Simulation summary

compound & symmetry & functional & remark & Pugh's ratio B/G & longitudinal wave velocity [km s⁻¹] & shear sound velocity [km s⁻¹] & average sound velocity [km s⁻¹] & Debye temperature [K] & minimal lattice thermal conductivity (k_min) [W/(m K)] \\
\hline
La4Ag2AuGa & R-3m & DFT-r2SCAN & metallic, and in good metals electrons carry most of the heat & 3.06 & 3.29 & 1.57 & 1.77 & 175 & 0.39 \\
Gd4Zr3O12 & P-1 & DFT-r2SCAN & - & 2.25 & 6.12 & 3.23 & 3.61 & 451 & 1.2 \\
La5Rh & C2/m & DFT-r2SCAN & metallic, and in good metals electrons carry most of the heat & 1.81 & 2.60 & 1.46 & 1.63 & 150 & 0.30 \\
YIr2P2 & P4/nmm & DFT-r2SCAN & metallic, and in good metals electrons carry most of the heat & 2.77 & 5.19 & 2.56 & 2.88 & 340 & 0.90 \\
YbFe6Ge6 & P6/mmm & DFT-r2SCAN & metallic, and in good metals electrons carry most of the heat & 1.53 & 5.29 & 3.13 & 3.46 & 426 & 1.1 \\
HfZr2 & Cmcm & DFT-r2SCAN & metallic, and in good metals electrons carry most of the heat & 2.10 & 4.36 & 2.35 & 2.63 & 274 & 0.62 \\
Sr3NiIrO6 & R-3c & r2SCAN+U & - & 2.10 & 5.37 & 2.90 & 3.24 & 405 & 1.1 \\
Mg2Zr2Rh3 & R-3m & DFT-r2SCAN & metallic, and in good metals electrons carry most of the heat & 2.52 & 4.95 & 2.52 & 2.82 & 319 & 0.80 \\
Tb2MgPd2 & P4/mbm & DFT-r2SCAN & metallic, and in good metals electrons carry most of the heat & 3.00 & 3.77 & 1.81 & 2.03 & 215 & 0.52 \\
CaRh4Ga2Si & R-3m & DFT-r2SCAN & metallic, and in good metals electrons carry most of the heat & 2.05 & 4.09 & 2.23 & 2.48 & 297 & 0.77 \\
EuCdSn & P63mc & DFT-r2SCAN & metallic, and in good metals electrons carry most of the heat & 1.38 & 3.44 & 2.09 & 2.31 & 227 & 0.46 \\
NbFeRuPt & Pmmm & DFT-r2SCAN & metallic, and in good metals electrons carry most of the heat & 2.13 & 5.52 & 2.96 & 3.31 & 403 & 1.1 \\